Computed values

La6BO6N3 [Cmcm], electrons | HSE06+SOC | peak τ-scaled power factor σS²/τ at 300 K 4.4 ×10¹⁰ W/(m K² s) | peak τ-scaled power factor σS²/τ at 600 K 9.3 ×10¹⁰ W/(m K² s) | peak τ-scaled power factor σS²/τ at 900 K 14 ×10¹⁰ W/(m K² s)
calcium sulfate (CaSO$_4$) [#180], hole transport | r2SCAN+SOC | peak τ-scaled power factor σS²/τ at 300 K 6.4 ×10¹⁰ W/(m K² s) | peak τ-scaled power factor σS²/τ at 600 K 9.6 ×10¹⁰ W/(m K² s) | peak τ-scaled power factor σS²/τ at 900 K 11 ×10¹⁰ W/(m K² s)
Ba$_2$Ca$_2$BiAsO [#107], hole transport | r2SCAN+SOC (remark: The undoped crystal's own electrons and holes change the coefficient by 10 μV/K or more up to 10¹⁹ per cm³ at 600 K and up to 10¹⁹ at 900 K, and the second set's often at heavier doping and lower temperature too. Those values hang on the gap, and on giving electrons and holes the same relaxation time. r2SCAN usually makes a gap too narrow. HSE06 gives these bands a gap of 0.39 eV) | peak τ-scaled power factor σS²/τ at 300 K 4.1 ×10¹⁰ W/(m K² s) | peak τ-scaled power factor σS²/τ at 600 K 9.0 ×10¹⁰ W/(m K² s) | peak τ-scaled power factor σS²/τ at 900 K 12 ×10¹⁰ W/(m K² s)
YAg2ScO4 [P-3m1], holes | HSE06+SOC | peak τ-scaled power factor σS²/τ at 300 K 39 ×10¹⁰ W/(m K² s) | peak τ-scaled power factor σS²/τ at 600 K 64 ×10¹⁰ W/(m K² s) | peak τ-scaled power factor σS²/τ at 900 K 79 ×10¹⁰ W/(m K² s)
Ag$_2$CdSnS$_4$ [#7], hole transport | HSE06+SOC | peak τ-scaled power factor σS²/τ at 300 K 10 ×10¹⁰ W/(m K² s) | peak τ-scaled power factor σS²/τ at 600 K 27 ×10¹⁰ W/(m K² s) | peak τ-scaled power factor σS²/τ at 900 K 38 ×10¹⁰ W/(m K² s)
BiCuOS [P4/nmm], holes | r2SCAN+SOC (remark: The undoped crystal's own electrons and holes change the coefficient by 10 μV/K or more up to 10¹⁹ per cm³ at 600 K and up to 10²⁰ at 900 K, and the second set's often at heavier doping and lower temperature too. Those values, of which some even have their sign reversed, hang on the gap, and on giving electrons and holes the same relaxation time. r2SCAN usually makes a gap too narrow. HSE06 gives these bands a gap of 0.97 eV) | peak τ-scaled power factor σS²/τ at 300 K 25 ×10¹⁰ W/(m K² s) | peak τ-scaled power factor σS²/τ at 600 K 44 ×10¹⁰ W/(m K² s) | peak τ-scaled power factor σS²/τ at 900 K 57 ×10¹⁰ W/(m K² s)
CsAuS [#63], conduction-band electrons | r2SCAN+SOC | peak τ-scaled power factor σS²/τ at 300 K 5.4 ×10¹⁰ W/(m K² s) | peak τ-scaled power factor σS²/τ at 600 K 20 ×10¹⁰ W/(m K² s) | peak τ-scaled power factor σS²/τ at 900 K 40 ×10¹⁰ W/(m K² s)
Rh$_2$WO$_6$ [#136], conduction-band electrons | HSE06+SOC | peak τ-scaled power factor σS²/τ at 300 K 7.1 ×10¹⁰ W/(m K² s) | peak τ-scaled power factor σS²/τ at 600 K 25 ×10¹⁰ W/(m K² s) | peak τ-scaled power factor σS²/τ at 900 K 44 ×10¹⁰ W/(m K² s)
Cd(BH4)2 [P42nm], holes | r2SCAN+SOC | peak τ-scaled power factor σS²/τ at 300 K 27 ×10¹⁰ W/(m K² s) | peak τ-scaled power factor σS²/τ at 600 K 51 ×10¹⁰ W/(m K² s) | peak τ-scaled power factor σS²/τ at 900 K 55 ×10¹⁰ W/(m K² s)
RbSr$_4$(BO$_3$)$_3$ [#40], conduction-band electrons | HSE06+SOC | peak τ-scaled power factor σS²/τ at 300 K 2.8 ×10¹⁰ W/(m K² s) | peak τ-scaled power factor σS²/τ at 600 K 8.0 ×10¹⁰ W/(m K² s) | peak τ-scaled power factor σS²/τ at 900 K 14 ×10¹⁰ W/(m K² s)
TlAlO$_2$ [#227], conduction-band electrons | r2SCAN+SOC | peak τ-scaled power factor σS²/τ at 300 K 23 ×10¹⁰ W/(m K² s) | peak τ-scaled power factor σS²/τ at 600 K 46 ×10¹⁰ W/(m K² s) | peak τ-scaled power factor σS²/τ at 900 K 61 ×10¹⁰ W/(m K² s)
Ti3O5(OH)2 [C2/m], electrons | r2SCAN+SOC | peak τ-scaled power factor σS²/τ at 300 K 10 ×10¹⁰ W/(m K² s) | peak τ-scaled power factor σS²/τ at 600 K 17 ×10¹⁰ W/(m K² s) | peak τ-scaled power factor σS²/τ at 900 K 18 ×10¹⁰ W/(m K² s)
LiBiF4 [I41/a], electrons | HSE06+SOC | peak τ-scaled power factor σS²/τ at 300 K 16 ×10¹⁰ W/(m K² s) | peak τ-scaled power factor σS²/τ at 600 K 17 ×10¹⁰ W/(m K² s) | peak τ-scaled power factor σS²/τ at 900 K 16 ×10¹⁰ W/(m K² s)
Sr$_2$AuAs [#225], hole transport | r2SCAN+SOC (remark: The undoped crystal's own electrons and holes change the coefficient by 10 μV/K or more up to 10¹⁸ per cm³ at 600 K and up to 10¹⁹ at 900 K, and the second set's often at heavier doping and lower temperature too. Those values hang on the gap, and on giving electrons and holes the same relaxation time. r2SCAN usually makes a gap too narrow. HSE06 gives these bands a gap of 0.72 eV) | peak τ-scaled power factor σS²/τ at 300 K 28 ×10¹⁰ W/(m K² s) | peak τ-scaled power factor σS²/τ at 600 K 83 ×10¹⁰ W/(m K² s) | peak τ-scaled power factor σS²/τ at 900 K 130 ×10¹⁰ W/(m K² s)
ordered Hf$_{0.5}$Zr$_{0.5}$O$_2$ [#4], hole transport | HSE06+SOC | peak τ-scaled power factor σS²/τ at 300 K 14 ×10¹⁰ W/(m K² s) | peak τ-scaled power factor σS²/τ at 600 K 34 ×10¹⁰ W/(m K² s) | peak τ-scaled power factor σS²/τ at 900 K 46 ×10¹⁰ W/(m K² s)
BaH2SiP4O14 [P-1], holes | r2SCAN+SOC (remark: The holes are so heavy that they may hop rather than move in bands, which the calculation assumes) | peak τ-scaled power factor σS²/τ at 300 K 9.4 ×10¹⁰ W/(m K² s) | peak τ-scaled power factor σS²/τ at 600 K 9.6 ×10¹⁰ W/(m K² s)
La2SiO5 [C2/c], electrons | HSE06+SOC | peak τ-scaled power factor σS²/τ at 300 K 2.9 ×10¹⁰ W/(m K² s) | peak τ-scaled power factor σS²/τ at 600 K 7.6 ×10¹⁰ W/(m K² s) | peak τ-scaled power factor σS²/τ at 900 K 11 ×10¹⁰ W/(m K² s)
AsTeSe$_3$ [#11], conduction-band electrons | r2SCAN+SOC (remark: The undoped crystal's own electrons and holes change the coefficient by 10 μV/K or more up to 10²¹ per cm³ at 300 K, up to 10²¹ at 600 K and up to 10²¹ at 900 K, and the second set's often at heavier doping and lower temperature too. Those values, of which some even have their sign reversed, hang on the overlap, and on giving electrons and holes the same relaxation time. r2SCAN can close a real gap. HSE06 gives these bands no gap) | peak τ-scaled power factor σS²/τ at 300 K 0.0027 ×10¹⁰ W/(m K² s)
Ta$_2$NiSe$_7$ [#12], conduction-band electrons | r2SCAN+SOC (remark: The undoped crystal's own electrons and holes change the coefficient by 10 μV/K or more up to 10²⁰ per cm³ at 300 K, up to 10²⁰ at 600 K and up to 10²¹ at 900 K, and the second set's often at heavier doping and lower temperature too. Those values, of which some even have their sign reversed, hang on the overlap, and on giving electrons and holes the same relaxation time. r2SCAN can close a real gap. HSE06 gives these bands no gap) | peak τ-scaled power factor σS²/τ at 300 K 2.5 ×10¹⁰ W/(m K² s) | peak τ-scaled power factor σS²/τ at 600 K 3.2 ×10¹⁰ W/(m K² s) | peak τ-scaled power factor σS²/τ at 900 K 2.7 ×10¹⁰ W/(m K² s)
Er(OH)2Cl [P21/m], electrons | HSE06 | peak τ-scaled power factor σS²/τ at 300 K 4.2 ×10¹⁰ W/(m K² s) | peak τ-scaled power factor σS²/τ at 600 K 12 ×10¹⁰ W/(m K² s) | peak τ-scaled power factor σS²/τ at 900 K 22 ×10¹⁰ W/(m K² s)
Ag4CdGe2S7 [Cc], holes | r2SCAN+SOC (remark: The undoped crystal's own electrons and holes change the coefficient by 10 μV/K or more up to 10¹⁸ per cm³ at 900 K, and the second set's often at heavier doping and lower temperature too. Those values hang on the gap, and on giving electrons and holes the same relaxation time. r2SCAN usually makes a gap too narrow. HSE06 gives these bands a gap of 1.85 eV) | peak τ-scaled power factor σS²/τ at 300 K 6.0 ×10¹⁰ W/(m K² s) | peak τ-scaled power factor σS²/τ at 600 K 8.3 ×10¹⁰ W/(m K² s) | peak τ-scaled power factor σS²/τ at 900 K 8.8 ×10¹⁰ W/(m K² s)
ordered Sn$_{0.25}$Ge$_{0.5}$Si$_{0.25}$ [#122], hole transport | r2SCAN+SOC (remark: The undoped crystal's own electrons and holes change the coefficient by 10 μV/K or more up to 10¹⁸ per cm³ at 600 K and up to 10¹⁹ at 900 K, and the second set's often at heavier doping and lower temperature too. Those values, of which some even have their sign reversed, hang on the gap, and on giving electrons and holes the same relaxation time. r2SCAN usually makes a gap too narrow. HSE06 gives these bands a gap of 0.92 eV) | maximum S²σ/τ at 300 K for abs(S) ≥ 100 μV/K 5.9 ×10¹⁰ W/(m K² s) | maximum S²σ/τ at 600 K for abs(S) ≥ 100 μV/K 25 ×10¹⁰ W/(m K² s) | maximum S²σ/τ at 900 K for abs(S) ≥ 100 μV/K 55 ×10¹⁰ W/(m K² s)
tetragonal K2SnCl6 [P4/mnc], holes | HSE06+SOC | peak τ-scaled power factor σS²/τ at 300 K 15 ×10¹⁰ W/(m K² s) | peak τ-scaled power factor σS²/τ at 600 K 24 ×10¹⁰ W/(m K² s) | peak τ-scaled power factor σS²/τ at 900 K 27 ×10¹⁰ W/(m K² s)
ordered In$_{0.5}$Ga$_{0.5}$As$_{0.5}$P$_{0.5}$ [#160], hole transport | HSE06+SOC | maximum S²σ/τ at 300 K for abs(S) ≥ 100 μV/K 3.5 ×10¹⁰ W/(m K² s) | maximum S²σ/τ at 600 K for abs(S) ≥ 100 μV/K 18 ×10¹⁰ W/(m K² s)
Ba$_2$RhTeO$_6$ [#166], conduction-band electrons | r2SCAN+SOC (remark: The undoped crystal's own electrons and holes change the coefficient by 10 μV/K or more up to 10¹⁸ per cm³ at 600 K and up to 10¹⁹ at 900 K, and the second set's often at heavier doping and lower temperature too. Those values, of which some even have their sign reversed, hang on the gap, and on giving electrons and holes the same relaxation time. r2SCAN usually makes a gap too narrow. HSE06 gives these bands a gap of 1.47 eV) | peak τ-scaled power factor σS²/τ at 300 K 14 ×10¹⁰ W/(m K² s) | peak τ-scaled power factor σS²/τ at 600 K 17 ×10¹⁰ W/(m K² s) | peak τ-scaled power factor σS²/τ at 900 K 20 ×10¹⁰ W/(m K² s)
SrYAgTe2Se [Cmcm], holes | HSE06+SOC | maximum S²σ/τ at 300 K for abs(S) ≥ 100 μV/K 5.0 ×10¹⁰ W/(m K² s)
Ca4AsNSe [I4mm], holes | HSE06+SOC | maximum S²σ/τ at 300 K for abs(S) ≥ 100 μV/K 4.8 ×10¹⁰ W/(m K² s)
calcium titanate (CaTiO$_3$) [#63], hole transport | HSE06+SOC | peak τ-scaled power factor σS²/τ at 300 K 11 ×10¹⁰ W/(m K² s) | peak τ-scaled power factor σS²/τ at 600 K 28 ×10¹⁰ W/(m K² s) | peak τ-scaled power factor σS²/τ at 900 K 46 ×10¹⁰ W/(m K² s)
CuAlTeSe [#24], conduction-band electrons | r2SCAN+SOC | maximum S²σ/τ at 600 K for abs(S) ≥ 100 μV/K 4.5 ×10¹⁰ W/(m K² s) | maximum S²σ/τ at 900 K for abs(S) ≥ 100 μV/K 12 ×10¹⁰ W/(m K² s)
potassium diuranate (K$_2$U$_2$O$_7$) [#14], hole transport | r2SCAN+SOC | peak τ-scaled power factor σS²/τ at 300 K 6.4 ×10¹⁰ W/(m K² s) | peak τ-scaled power factor σS²/τ at 600 K 13 ×10¹⁰ W/(m K² s) | peak τ-scaled power factor σS²/τ at 900 K 16 ×10¹⁰ W/(m K² s)
LaBi5O9 [Cm], holes | HSE06+SOC | peak τ-scaled power factor σS²/τ at 300 K 10 ×10¹⁰ W/(m K² s) | peak τ-scaled power factor σS²/τ at 600 K 13 ×10¹⁰ W/(m K² s) | peak τ-scaled power factor σS²/τ at 900 K 14 ×10¹⁰ W/(m K² s)
Cu2ZrSeS2 [C2/m], holes | HSE06+SOC | peak τ-scaled power factor σS²/τ at 600 K 23 ×10¹⁰ W/(m K² s) | peak τ-scaled power factor σS²/τ at 900 K 38 ×10¹⁰ W/(m K² s)